Simulation summary

PdNi2Rb2S4 in No. 69; DFT (r2SCAN); enthalpy of formation -0.87 eV per atom
tetragonal BaO2 in I4/mmm; PBE+D3; enthalpy of formation -1.99 eV per atom; vs observed: formation enthalpy = -629.7 kJ/mol (298 K)
PdSrH6 in No. 216; r2SCAN+rVV10; enthalpy of formation -0.28 eV per atom
Al2Cd15Mg2Si6O32 in No. 2; DFT (r2SCAN); enthalpy of formation -2.11 eV per atom
Na5P3O10·6H2O in P-1; r2SCAN+rVV10; enthalpy of formation -1.76 eV per atom; vs observed: formation enthalpy = -6194.8 kJ/mol for Na5P3O10(H2O)6 (298.15 K)
Ni9ZnSb2 in P4/mmm; hybrid DFT (HSE06) (remark: doubtful); enthalpy of formation -0.18 eV per atom
ordered Ge0.5Si3.5C in No. 160; SevenNet-0 (machine-learned potential); enthalpy of formation 0.29 eV per atom
VMnF4 in No. 14; r2SCAN+U; enthalpy of formation -2.97 eV per atom
BAl2PSb2 in No. 44; DFT (r2SCAN); enthalpy of formation 0.00 eV per atom
Au4NiCd in P4/mmm; MS-B86bl (remark: doubtful: it includes the strain energy of another functional's geometry); enthalpy of formation -0.03 eV per atom
YbIG (Fe5Yb3O12); r2SCAN+U; enthalpy of formation -2.41 eV per atom
SnRh3 in No. 194; DFT (r2SCAN); enthalpy of formation -0.27 eV per atom